| compound | symmetry | functional | result |
|---|---|---|---|
| ilmenite AgSbO3 | R-3 | MACE-MPA-0 (machine-learned potential) | volume of the unit cell (hexagonal axes) 429.4 Å³; number of atoms in the cell 30 |
| RbI2O5F | Pc | r2SCAN+rVV10 | volume of the unit cell (18 atoms) 341.3 Å³ |
| SrCaSnZrO6 | F-43m | MACE-MPA-0 (machine-learned potential) | volume of the unit cell (Z = 4) 563.7 Å³ |
| MgTaVO6 | Cm | HSE06 | volume of the unit cell (Z = 2) 210.8 Å³ |
| LiBSTe | Pmm2, #25 | PBEsol | volume of the unit cell (Z = 1) 74.54 Å³; volume per atom 18.63 Å³ |
| Ca2CuN2 | I4/mmm, #139 | r2SCAN | volume of the unit cell (Z = 2) 154.0 Å³ |
| Li2Ni3F12 | P312, #149 | r2SCAN | volume of the unit cell (Z = 1) 165.9 Å³ |
| Heusler TiFe2Si | - | PBEsol | volume of the unit cell (16 atoms) 178.1 Å³ |
| wurtzite CdS | P63mc | PET-MAD-S 1.6+D3(BJ) (machine-learned potential) | volume of the unit cell 99.88 Å³; number of formula units Z 2 |
| NbCo2Ag | Fm-3m, #225 | LDA | volume of the unit cell (Z = 4) 205.7 Å³ |
| bcc elemental uranium | - | PET-OMat-S (machine-learned potential) | volume of the unit cell (2 atoms) 40.32 Å³ |
| CsGaS2-mC16 | - | MACE-MPA-0 (machine-learned potential) | volume of the unit cell 529.9 Å³; number of formula units Z 4 |
| β-mercury(II) sulfide | F-43m, #216 | PBEsol | volume of the unit cell 203.8 Å³; number of atoms in the cell 8 |
| copper gallium ditelluride | Pna21, #33 | r2SCAN+rVV10 | volume of the unit cell (16 atoms) 430.4 Å³; volume per atom 26.90 Å³ |
| Zr3SiO8 | P-43m, #215 | MACE-MPA-0+D3(BJ) (machine-learned potential) | volume of the unit cell 130.5 Å³; number of formula units Z 1; volume per atom 10.87 Å³ |
| Zr3MoN6 | Cmc21, #36 | r2SCAN | volume of the unit cell 496.8 Å³; number of formula units Z 4; volume per atom 12.42 Å³ |